Computed values

compound & space group & case & functional & remark & mean electron mass [electron masses] & lab value \\
\hline
BrCl$_2$CsPb & P4/mbm & - & SCAN+rVV10 & - & 0.25 & - \\
YAlCO & R-3m & -2.4% uniaxial strain along [11-20], other dimensions held & vdW-DF-C09 & - & 0.36 & - \\
CdAsO2Cl & P21/m & - & PBEsol+D3(BJ) & - & 0.82 & - \\
As$_3$KMg$_3$O$_{12}$Pd & C2/c & - & DFT (r2SCAN) & - & 13.00 & - \\
Br$_2$CuFr & P4$_2$/m & - & r2SCAN+rVV10 & - & 0.43 & - \\
Ba$_2$CrH$_7$ & C2/c & - & DFT (r2SCAN) & - & 8.50 & - \\
C14H11Br2Cu2N5 & P-1 & - & r2SCAN+rVV10 & - & 5.50 & - \\
CdHgS$_4$Zn$_2$ & P1 & - & DFT-PBEsol & - & 0.11 & - \\
AmO$_{16}$V$_4$Y$_3$ & C222 & - & DFT (r2SCAN) & - & 42.00 & - \\
Na$_2$O$_4$PTl & I-42m & - & AM05 & - & 0.67 & - \\
cubic perovskite strontium tin oxide & - & +3% biaxial strain in the (111) plane & DFT-PBEsol & - & 0.17 & - \\
C$_6$H$_{12}$N$_2$O$_5$ & C2/c & - & r2SCAN+rVV10 & - & 3.30 & - \\
CsSrNdBr6 & P-31c & - & r2SCAN+rVV10 & - & 11.00 & - \\
FeKO$_5$Pa & C2/c & - & r2SCAN+U & - & 1.10 & - \\
AsCsO$_4$Rb$_2$ & I-42m & - & vdW-DF-cx & - & 0.43 & - \\
C$_5$H$_7$N$_{11}$O$_6$ & P-1 & at 1 GPa & HSE06+D3(BJ) & doubtful: the cell isn't fully relaxed & 4.51 & - \\
Br$_3$HTl$_2$ & C2/c & - & r2SCAN+rVV10 & - & 0.47 & - \\
Ag$_4$La$_3$O$_4$S$_4$Sb & I4mm & - & MS2 & - & 0.67 & - \\
Hf$_2$PtS$_2$Se$_4$ & Cm & +1% uniaxial strain along [001] & rev-vdW-DF2 & - & 1.45 & - \\
F$_6$IrRb$_3$ & C2/m & - & DFT (r2SCAN) & - & 4.50 & - \\
Cd$_2$Mg$_2$Se$_3$Te & C2 & - & r2SCAN+rVV10 & - & 0.18 & - \\
C$_{16}$H$_{12}$O$_2$S$_2$ & P2$_1$/c & - & r2SCAN+rVV10 & - & 3.40 & - \\
Cd$_2$PSb$_3$Sn$_2$ & C2 & - & HSE06+SOC & - & 0.04 & - \\
Ba$_4$Mn$_3$O$_{10}$ & Cmce & - & r2SCAN+U & - & 18.00 & - \\
Cu$_3$La$_8$O$_{16}$ & P1 & - & DFT (r2SCAN) & - & 2.60 & - \\
H$_6$LuRh & R-3m & - & DFT-PBEsol & doubtful & 0.50 & - \\
dialuminium titanium pentaoxide & Pnnm & +1% biaxial strain in the (010) plane & DFT-PBEsol & - & 2.07 & - \\
C$_6$H$_7$FO$_3$ & P1 & - & HSE06+D3 & - & 1.49 & - \\
corundum-type diindium trioxide & R-3c & +2.25% shear strain between [0001] and [1-100] & GLLB-SC & doubtful: the differences between the cells may be largely numerical noise or rounding & 0.23 & unstrained In2O3 (Ia-3): electron mass = 0.3 m_e (crystalline) \\
S$_3$SeTeZn$_5$ & R3m & - & DFT (r2SCAN) & - & 0.16 & - \\
F$_5$Li$_5$MnO & P-6m2 & - & r2SCAN+U & - & 0.86 & - \\
Li4MnW3O12 & P2 & - & r2SCAN+U & - & 2.50 & - \\